We ran r2SCAN meta-GGA on AlAs3Ga3P (#25) and found that its cell volume V (8 atoms) is 177.1 Å³. We ran DFT (PBEsol) on NaCoZr2F11 (C2/m) and found that its cell volume (Z = 2) is 424.5 Å³ and its volume per atom is 14.15 Å³. When Ca3SSe2 (#164) is calculated with PET-OMat-S+D3(BJ) (machine-learned potential), the unit cell volume (Z = 1) is 146.2 Å³. When Sc2InGaN4 (Cmmm) is calculated with PET-MAD-S 1.6+D3(BJ) (machine-learned potential), the unit cell volume is 177.8 Å³ and the number of formula units Z is 2. When ClCs2LiO (#123) is calculated with MS0, the cell volume V is 138.4 Å³, the number of atoms in the cell is 5 and the volume per atom is 27.69 Å³. When Ba4Fe3O12Ti (#8) is calculated with r2SCAN meta-GGA, the unit-cell volume (Z = 2) is 528.0 Å³ and the volume per atom is 13.20 Å³. We ran PBEsol+D3 on defect chalcopyrite zinc gallium sulfide and found that its unit cell volume is 279.3 Å³, its number of formula units Z is 2 and its volume per atom is 19.95 Å³. When C2Ge2PbSi3 (#8) is calculated with PET-OMAD-S (machine-learned potential), the conventional cell volume is 264.3 Å³ and the number of atoms in the cell is 16. We ran PET-OMat-S (machine-learned potential) on NbNi3Ti2 (#38) and found that its conventional cell volume (12 atoms) is 167.3 Å³. We ran DFT (PBE) on Ga4SbP3 (P-43m) and found that its unit cell volume is 186.2 Å³ and its number of atoms in the cell is 8. When Ca2Si (dicalcium silicide) (#194) is calculated with DFT (PBE), the volume of the unit cell (Z = 2) is 157.4 Å³ and the volume per atom is 26.23 Å³. When AcKS4Si (#40) is calculated with HSEsol, the cell volume V is 709.8 Å³ and the number of formula units Z is 4. We ran PBEsol+U on LaOCl (P4/nmm) and found that its unit-cell volume (6 atoms) is 113.5 Å³. When C2F6S (#11) is calculated with r2SCAN+rVV10, the volume of the conventional unit cell is 233.9 Å³ and the number of atoms in the cell is 18. We ran DFT (PBE) on BiLaMgSb (#129) and found that its unit cell volume (Z = 2) is 234.3 Å³. When ZrN (zirconium(III) nitride) (#194) is calculated with MACE-MPA-0 (machine-learned potential), the unit cell volume (4 atoms) is 49.11 Å³. We ran DFT (PBEsol) on zinc-blende magnesium selenide and found that its conventional cell volume (Z = 4) is 209.2 Å³ and its volume per atom is 26.15 Å³. When AlCo2F8Na (#10) is calculated with r2SCAN+U, the cell volume V (12 atoms) is 137.5 Å³. When Ba3P2S8 (barium tetrathiophosphate) (#164) is calculated with PET-OMAD-S (machine-learned potential), the cell volume V (Z = 1) is 322.1 Å³. When CIr2S (#194) is calculated with r2SCAN meta-GGA, the unit cell volume is 103.2 Å³, the number of formula units Z is 2 and the volume per atom is 12.90 Å³. We ran SevenNet-0 (machine-learned potential) on Fe4Si4U (#87) (remark: not the ground state) and found that its conventional cell volume is 238.1 Å³ and its number of atoms in the cell is 18. When RhPtAl2 (P4/mmm) is calculated with PET-OMAD-S (machine-learned potential), the unit cell volume (Z = 1) is 54.80 Å³. When VRu2Zn (Immm) is calculated with r2SCAN+SOC, the volume of the unit cell (8 atoms) is 106.0 Å³. When GaS8Zr4 (#166) is calculated with r2SCAN+rVV10, the volume of the unit cell (hexagonal axes) is 894.3 Å³ and the number of formula units Z is 3.